DFT results

gamma-NiB₄O₇ by r2SCAN+U → in-plane (ab) electron effective mass 2.2 m_0
cesium strontium tin selenide (Cs₄SrSn₃Se₉) (R3) by r2SCAN+rVV10 → in-plane (ab) electron effective mass 0.48 m_0, me*[001] 0.51 m_0
C₈H₁₄S₄ (P1̄) by r2SCAN+rVV10 → effective mass of electrons at an angle of 22° to the normal of the (100) plane 1.7 m_0, electron m* at 14° relative to the c axis 2.4 m_0, electron effective mass at 2° from the normal to the ac plane 49 m_0
bismuth manganese iron oxide (Bi₄MnFe₃O₁₂) (P1) by r2SCAN+U → electron effective mass at 2° from the a axis 3.8 m_0, electron effective mass at 10° from the normal to the ac plane 11 m_0
C₁₈H₃₂CdN₆O₆S₂ (P1̄) by r2SCAN+rVV10 → electron effective mass at 2° from the a axis 5.1 m_0, electron effective mass at 27° from the normal to the ac plane 30 m_0
TbTm₃(PO₄)₄ (Cm) by DFT (r2SCAN) → electron effective mass along b 1.3 m_0, conduction-band effective mass at 4° from [101̄] 1.8 m_0, conduction-band effective mass at 4° from [101] 2.4 m_0
CsCrP2Se5S2 (C2) by r2SCAN+rVV10 → electron effective mass along b 3.0 m_0, conduction-band effective mass at 7° from [101̄] 3.9 m_0, conduction-band effective mass at 8° from [101] 7.4 m_0
Cs₂MoBr₂Cl₄ (I4/mmm) by r2SCAN+U+rVV10 → in-plane (ab) electron effective mass 2.3 m_0
silver palladium fluoride (Ag₂PdF₈) (C2/m) by DFT (r2SCAN) → electron effective mass me* at 16° from the (001) normal 3.4 m_0, electron effective mass along b 3.7 m_0, electron effective mass at 16° from the a axis 7.2 m_0
CaMn2(P2O7)2 (P1) by r2SCAN+U → electron effective mass at 5° from the a axis 3.9 m_0, electron m* at 9° relative to the c axis 45 m_0
sodium lithium thorium sulfide (NaLiThS₃) (P2₁/m) by DFT (r2SCAN) → electron effective mass along b 0.78 m_0, effective mass of electrons in the [101̄] direction 0.81 m_0, conduction-band effective mass at 19° from [101] 3.7 m_0
PbC₂O₄ (P1̄) by r2SCAN+rVV10 → conduction-band effective mass at 19° from [11̄1̄] 1.5 m_0, conduction-band effective mass at 19° from [011̄] 2.6 m_0, electron effective mass at 7° from the a axis 3.0 m_0
alpha-CsSO₂F (Pnma) by DFT (r2SCAN) → electron effective mass along the a axis 2.5 m_0, electron effective mass along b 7.8 m_0, me*[001] 12 m_0
NaEr(PO₄)F (C2/m) by DFT (r2SCAN) → effective mass of electrons at an angle of 4° to the normal of the (100) plane 0.48 m_0, electron effective mass along b 0.50 m_0, electron m* at 4° relative to the c axis 0.54 m_0
potassium beryllium indium fluoride (KBeInF₄) (P2₁/m) by r2SCAN+rVV10 → electron effective mass along b 0.13 m_0, electron effective mass along the a axis 2.0 m_0
rubidium lanthanum uranium sulfide (RbLaUS₄) (Imma) by r2SCAN+rVV10 → electron effective mass along the a axis 4.2 m_0, me*[001] 4.7 m_0, electron effective mass along b 8.7 m_0
CrCmPoO6 (P-31c) by DFT (r2SCAN) → in-plane (ab) electron effective mass 2.1 m_0, me*[001] 1.5 m_0
lithium strontium tantalum oxide (Li₆Sr₃Ta₂O₁₁) (Pmma) by DFT (r2SCAN) → electron effective mass along b 1.2 m_0, electron effective mass along the a axis 1.3 m_0, me*[001] 1.8 m_0
Eu₆PoO₁₂ (R3̄) by DFT (r2SCAN) → in-plane (ab) electron effective mass 4.3 m_0, me*[001] 15 m_0
BaPbIn2Br6 (R3) by r2SCAN+rVV10 → in-plane (ab) electron effective mass 1.8 m_0, me*[001] 0.50 m_0
CsScP₂Se₂S₅ (C2) by r2SCAN+rVV10 → conduction-band effective mass along the bc-plane normal 0.42 m_0, electron effective mass along b 0.57 m_0, me*[001] 5.2 m_0
Sr₄(CN₂)N₂ (Pnma) by DFT (r2SCAN) → electron effective mass along b 0.39 m_0, me*[001] 0.52 m_0, electron effective mass along the a axis 0.57 m_0
V₃IBr₇ (Cm) by r2SCAN+U+rVV10 → electron effective mass along the a axis 2.8 m_0, electron effective mass along b 9.9 m_0
Tl₂CoBr₂F₂ (C2/m) by r2SCAN+U+rVV10 → electron effective mass along b 7.2 m_0, electron effective mass along the a axis 42 m_0